## Sc3RhIr2Sn3 (P-62m)
r²SCAN results
Bader partial charge averaged over Sc sites: 1.61 e
Bader partial charge averaged over Rh sites: -1.22 e
Bader partial charge averaged over Ir sites: -1.83 e
Bader partial charge averaged over Sn sites: 0.02 e

## C16H10HgN4O2 (P-1)
r²SCAN+rVV10 results
Bader partial charge averaged over Hg sites: 0.98 e
Bader partial charge averaged over C sites: 0.37 e
Bader partial charge averaged over O sites: -1.24 e
Bader partial charge averaged over N sites: -1.27 e
Bader partial charge averaged over H sites: 0.07 e

## AlBr3·6H2O (R-3c)
r²SCAN+rVV10 results
Bader partial charge averaged over Al sites: 2.62 e
Bader partial charge averaged over O sites: -1.35 e
Bader partial charge averaged over H sites: 0.63 e
Bader partial charge averaged over Br sites: -0.69 e

## Yb2Te2S2O13 (P-1)
r²SCAN results
Bader partial charge averaged over Yb sites: 2.30 e
Bader partial charge averaged over Te sites: 2.43 e
Bader partial charge averaged over S sites: 4.13 e
Bader partial charge averaged over O sites: -1.36 e

## Pr4N2Te3 (Pnma)
r²SCAN+rVV10 results
Bader partial charge averaged over Pr sites: 1.83 e
Bader partial charge averaged over N sites: -1.73 e
Bader partial charge averaged over Te sites: -1.28 e

## Y4MgRh2Cu (P4/mmm)
r²SCAN results
Bader partial charge averaged over Y sites: 1.47 e
Bader partial charge averaged over Mg sites: 0.80 e
Bader partial charge averaged over Rh sites: -2.75 e
Bader partial charge averaged over Cu sites: -1.18 e

## Cs2KEuF6 (Fm-3m)
r²SCAN results
Bader partial charge averaged over Cs sites: 0.92 e
Bader partial charge averaged over K sites: 0.89 e
Bader partial charge averaged over Eu sites: 2.24 e
Bader partial charge averaged over F sites: -0.83 e

## BaPdSn2Si (I4mm)
r²SCAN results
Bader partial charge averaged over Ba sites: 1.25 e
Bader partial charge averaged over Pd sites: -0.91 e
Bader partial charge averaged over Sn sites: 0.04 e
Bader partial charge averaged over Si sites: -0.42 e

## Mg5Rh2Au (Pbam)
r²SCAN results
Bader partial charge averaged over Mg sites: 1.53 e
Bader partial charge averaged over Rh sites: -2.63 e
Bader partial charge averaged over Au sites: -2.40 e

## V5Mo4Zn (P4/mmm)
r²SCAN results
Bader partial charge averaged over V sites: 0.67 e
Bader partial charge averaged over Mo sites: -0.66 e
Bader partial charge averaged over Zn sites: -0.71 e

## Hf3Cu (P4/mmm)
r²SCAN results
Bader partial charge averaged over Hf sites: 0.42 e
Bader partial charge averaged over Cu sites: -1.25 e

## Sc8NSe4S3 (R-3m)
r²SCAN results
Bader partial charge averaged over Sc sites: 1.61 e
Bader partial charge averaged over N sites: -2.14 e
Bader partial charge averaged over Se sites: -1.43 e
Bader partial charge averaged over S sites: -1.68 e

## LiAl2Br8 (C2/m)
r²SCAN+rVV10 results
Bader partial charge averaged over Li sites: 0.91 e
Bader partial charge averaged over Al sites: 2.36 e
Bader partial charge averaged over Br sites: -0.70 e

## LaNi3Pt2 (P6/mmm)
r²SCAN results
Bader partial charge averaged over La sites: 1.62 e
Bader partial charge averaged over Ni sites: 0.02 e
Bader partial charge averaged over Pt sites: -0.83 e

## BaCuSi2P3 (P2_1/m)
r²SCAN results
Bader partial charge averaged over Ba sites: 1.45 e
Bader partial charge averaged over Cu sites: 0.19 e
Bader partial charge averaged over Si sites: 1.52 e
Bader partial charge averaged over P sites: -1.56 e

## YRh3Zn2 (P6/mmm)
r²SCAN results
Bader partial charge averaged over Y sites: 1.84 e
Bader partial charge averaged over Rh sites: -0.72 e
Bader partial charge averaged over Zn sites: 0.17 e

## KFe(SO4)2·H2O (P2_1/m)
r²SCAN+U results
Bader partial charge averaged over K sites: 0.91 e
Bader partial charge averaged over Fe sites: 2.06 e
Bader partial charge averaged over H sites: 0.65 e
Bader partial charge averaged over S sites: 4.09 e
Bader partial charge averaged over O sites: -1.38 e

## KAu3S2 (P-3m1)
r²SCAN+rVV10 results
Bader partial charge averaged over K sites: 0.86 e
Bader partial charge averaged over Au sites: 0.04 e
Bader partial charge averaged over S sites: -0.49 e

## RbZnBr3 (Cmc21)
r²SCAN+rVV10 results
Bader partial charge averaged over Rb sites: 0.87 e
Bader partial charge averaged over Zn sites: 1.00 e
Bader partial charge averaged over Br sites: -0.63 e

## La2Pt3Sb (Fmmm)
r²SCAN results
Bader partial charge averaged over La sites: 1.71 e
Bader partial charge averaged over Pt sites: -1.02 e
Bader partial charge averaged over Sb sites: -0.36 e

## BaTeF (C2/m)
r²SCAN+rVV10 results
Bader partial charge averaged over Ba sites: 1.56 e
Bader partial charge averaged over Te sites: -0.70 e
Bader partial charge averaged over F sites: -0.87 e

## Sc5Rh4Zn (P4/mmm)
r²SCAN results
Bader partial charge averaged over Sc sites: 1.55 e
Bader partial charge averaged over Rh sites: -1.65 e
Bader partial charge averaged over Zn sites: -1.18 e

## YMnC2 (Amm2)
r²SCAN results
Bader partial charge averaged over Y sites: 1.82 e
Bader partial charge averaged over Mn sites: 0.56 e
Bader partial charge averaged over C sites: -1.19 e

## Ba4FeIr2O10 (Cmc2_1)
r²SCAN+U results
Bader partial charge averaged over Ba sites: 1.60 e
Bader partial charge averaged over Fe sites: 1.81 e
Bader partial charge averaged over Ir sites: 1.75 e
Bader partial charge averaged over O sites: -1.17 e